Ca<sub>2</sub>Ga<sub>2</sub>O<sub>5</sub> (Ima2), Co substitutional on Ga (4-fold site), 25% Co substitution by HSE06 => net magnetic moment of the simulation cell (spin only) 4 μ_B, maximum atom-resolved spin moment 2.958 μ_B
Cu2GeTe3 (Imm2), at 300 K by r2SCAN+rVV10 => percentage ratio of third-order to harmonic forces under classical thermal sampling 22, percentage share of four-phonon interactions in the scattering of heat-conducting phonons 15, coherence contribution to lattice thermal conductivity in percent 1
Au<sub>7</sub>GaBi<sub>2</sub> (P-4m2) by r2SCAN => CIE 1976 lightness 85, a* 0.00, CIE b* 4, C* value in CIELAB color space 4
(0 0 1)-oriented ZrNbSn surface (I4/mmm), film thickness 15.4 Å by HSE06 => calculated VBM–CBM gap 0.00 eV